{"formula": "ordered Hf₀.₅Zr₀.₅O₂", "sg": "Pc", "case": "Hf-site La neighboring Hf-site Ti, an ordered alloy", "xc": "HSE06", "remark": "the host may rearrange around La_Hf–Ti_Hf(+2); shallow levels aren't counted", "maximum stable charge [e]": 2}
{"formula": "cubic indium oxide", "case": "O-site N neighboring In-site Zn", "xc": "HSE06", "remark": "shallow levels aren't counted", "maximum stable charge [e]": 4, "lowest stable charge state [e]": -1}
{"formula": "zinc-blende gallium phosphide", "sg": "F-43m", "case": "Ga-site Si neighboring Ga-site Si", "xc": "HSE06", "remark": "shallow levels aren't counted", "maximum stable charge [e]": 2, "lowest stable charge state [e]": 0}
{"formula": "InGaZnO4", "sg": "P2/m", "case": "Al on Zn's site next to a vacancy of In, an ordered alloy", "xc": "HSE06", "remark": "Al_Zn–v_In(+1) can rearrange into a lower defect; the host may rearrange around Al_Zn–v_In(+1); Al_Zn–v_In can rearrange into a lower defect; shallow levels aren't counted", "maximum stable charge [e]": 1}
{"formula": "silicon-I", "case": "substitutional Au impurity neighboring a substitutional S impurity", "xc": "HSE06", "remark": "shallow levels aren't counted", "maximum stable charge [e]": 1, "lowest stable charge state [e]": -1}
{"formula": "cubic boron arsenide", "case": "interstitial H atom", "xc": "HSE06", "remark": "shallow levels aren't counted", "maximum stable charge [e]": 1, "lowest stable charge state [e]": -1}
{"formula": "4H-silicon carbide", "case": "Si-site Be neighboring Si-site vanadium", "xc": "HSE06", "remark": "shallow levels aren't counted", "maximum stable charge [e]": 0, "lowest stable charge state [e]": -2}
{"formula": "β-silicon nitride", "case": "Si-site Ge neighboring an interstitial O atom", "xc": "HSE06", "remark": "shallow levels aren't counted", "maximum stable charge [e]": 0}
{"formula": "zinc-blende Si₀.₅Ge₀.₅", "case": "Si-site As neighboring an interstitial H atom, an ordered alloy", "xc": "HSE06", "remark": "As_Si–H_i can rearrange into a lower defect; shallow levels aren't counted", "maximum stable charge [e]": 2}
{"formula": "cubic diamond (carbon)", "case": "substitutional O impurity neighboring a substitutional S impurity", "xc": "HSE06", "remark": "shallow levels aren't counted", "maximum stable charge [e]": 2}
{"formula": "monoclinic hafnium oxide", "sg": "P2₁/c", "case": "Hf-site In neighboring Hf-site Sn", "xc": "HSE06", "remark": "the host may rearrange around In_Hf–Sn_Hf(+1); shallow levels aren't counted", "maximum stable charge [e]": 1}
{"formula": "hexagonal gallium nitride", "case": "Ga-site B neighboring a N interstitial", "xc": "HSE06", "remark": "shallow levels aren't counted", "maximum stable charge [e]": 3, "lowest stable charge state [e]": -1}